Br7Tb6 (space group C2/m) by r²SCAN+rVV10 (remark: metallic, and in good metals electrons carry most of the heat) → K/μ 1.64, longitudinal sound velocity v_L 2.95 km s⁻¹, transverse sound velocity 1.71 km s⁻¹, Debye sound velocity v_D 1.90 km s⁻¹, θ_D 183 K, κ_L,min 0.37 W m⁻¹ K⁻¹
AgLa2Mg4Ni (space group Amm2) by r2SCAN meta-GGA → absorption cross section per unit volume of a small sphere in water from 400 to 700 nm 19 μm²/μm³, absorption cross section per unit volume of a small sphere in water from 700 to 1350 nm 4.8 μm²/μm³
F3Rn (space group P2_1/c) by DD-RSH-CAM → calculated lowest direct bandgap 7.220 eV
LuO4Y (space group Cm), at T = 600 K by r2SCAN meta-GGA → 50% thermal conductivity accumulation frequency at 100 nm grain size 94 cm^-1, 90% thermal conductivity accumulation frequency at 100 nm grain size 230 cm^-1